Q: What does r²SCAN+SOC give for Sc4Pt2CuCd [C2/m]?
A: The unit cell volume is 292.2 Å³ and the number of atoms in the cell is 16.

Q: What does DFT-r2SCAN give for Cr₇Se₉Br₃ [Cm]?
A: The unit cell volume is 843.2 Å³ and the number of formula units Z is 2.

Task: estimate the PET-OMAD-S (machine-learned potential) result for AuAlSe₂ [P4₂/m].
Answer: unit cell volume 215.7 Å³ and number of formula units Z 2

Q: What does DFT-r2SCAN give for LiTlZrF₆ [P312]?
A: The unit cell volume is 153.5 Å³ and the number of atoms in the cell is 9.

Task: estimate the DFT-r2SCAN result for Sc₅CuS₈ [F4̄3m].
Answer: unit cell volume 1183 Å³ and number of formula units Z 4

Task: estimate the DFT-r2SCAN result for Ca₂Pt₃Ga [R3̄m].
Answer: unit cell volume (hexagonal axes) 333.0 Å³, number of atoms in the cell 18 and volume per atom 18.50 Å³

Task: estimate the DFT-HSE06 result for CaMg₅Ga₂ [C2/m].
Answer: unit cell volume (Z = 2) 371.9 Å³ and volume per atom 23.24 Å³

Task: estimate the DFT-r2SCAN result for RbLaCu₂Sb₂ [P3̄m1].
Answer: unit cell volume (6 atoms) 169.9 Å³

Task: estimate the DFT-r2SCAN result for Ba₂Cu₂O₃ [C2/m].
Answer: unit cell volume (Z = 2) 295.5 Å³

Q: What does DFT-r2SCAN give for Co₂AlSi₂ [P3̄m1]?
A: The unit cell volume (5 atoms) is 60.10 Å³.

Q: What does DFT-PBEsol give for MgZr₂ [R3̄m]?
A: The unit cell volume (hexagonal axes) is 203.7 Å³, the number of formula units Z is 3 and the volume per atom is 22.64 Å³.

Q: What does DFT-PBEsol give for AuInO₂ [P6₃/mmc]?
A: The unit cell volume is 117.3 Å³ and the number of atoms in the cell is 8.

Q: What does DFT-r2SCAN give for Ti2Ag [I4/mmm]?
A: The unit cell volume is 102.5 Å³, the number of atoms in the cell is 6 and the volume per atom is 17.08 Å³.

Task: estimate the PBE+D4 result for Li₃Cd [Fm3̄m].
Answer: unit cell volume (Z = 4) 291.4 Å³

Task: estimate the DFT-r2SCAN result for PbBiO₂At [I4mm].
Answer: unit cell volume (10 atoms) 234.5 Å³ and volume per atom 23.45 Å³

Q: What does DFT-HSE06 give for HfWGa [Imma]?
A: The unit cell volume is 209.2 Å³ and the number of atoms in the cell is 12.

Task: estimate the PET-OMAD-S (machine-learned potential) result for Zr2N [R-3m].
Answer: unit cell volume (hexagonal axes) 143.5 Å³ and number of formula units Z 3

Q: What does rVV10 give for Ga₂BiSbSe₄Te₂ [Cm]?
A: The unit cell volume (Z = 2) is 568.2 Å³.

Task: estimate the PET-OMat-S (machine-learned potential) result for GaAlNP [P3m1].
Answer: unit cell volume 63.74 Å³, number of formula units Z 1 and volume per atom 15.93 Å³

Q: What does LAK give for LaHfNi₂Ge₂ [P3̄m1]?
A: The unit cell volume (Z = 1) is 113.2 Å³ and the volume per atom is 18.87 Å³.

Task: estimate the WC result for RhAl2 [Fm-3m].
Answer: unit cell volume 198.8 Å³ and number of formula units Z 4

Q: What does rVV10 give for Ca₂LaP₂ [R3̄m]?
A: The unit cell volume (hexagonal axes, 15 atoms) is 485.4 Å³.

Q: What does DFT (LDA) give for luzonite-type In₃GaAs₄ [P4̄3m]?
A: The unit cell volume is 208.8 Å³, the number of formula units Z is 1 and the volume per atom is 26.10 Å³.

Task: estimate the DFT-r2SCAN result for Hg₂SrZnO₄ [P2/m].
Answer: unit cell volume 132.0 Å³, number of atoms in the cell 8 and volume per atom 16.49 Å³

Q: What does DFT-HSE06 give for Ti₅O₈ [P1]?
A: The unit cell volume (13 atoms) is 140.4 Å³ and the volume per atom is 10.80 Å³.

Task: estimate the DFT-r2SCAN result for Ba2In2O5 [Pmm2].
Answer: unit cell volume (Z = 2) 298.4 Å³

Q: What does r²SCAN-L give for Cs₂NiTeO₆ [P3̄m1]?
A: The unit cell volume is 182.5 Å³, the number of formula units Z is 1 and the volume per atom is 18.25 Å³.

Q: What does PET-OMAD-S+D3(BJ) (machine-learned potential) give for LuAlO3 [R3c]?
A: The unit cell volume (hexagonal axes) is 297.1 Å³ and the number of formula units Z is 6.

Task: estimate the DFT-PBEsol result for delta-Pd₂Al₃.
Answer: unit cell volume (5 atoms) 78.87 Å³

Task: estimate the DFT-PBE result for Mn2AlB2 MAB phase [Cmmm].
Answer: unit cell volume 91.00 Å³, number of atoms in the cell 10 and volume per atom 9.100 Å³

Task: estimate the r²SCAN+D3(BJ)-ATM result for Rb₂PdO₂ [Cmc2₁].
Answer: unit cell volume 362.0 Å³, number of formula units Z 4 and volume per atom 18.10 Å³

Task: estimate the DFT-r2SCAN result for LiTi₁₆Ta₅C₁₄O₉ [P1].
Answer: unit cell volume (45 atoms) 481.0 Å³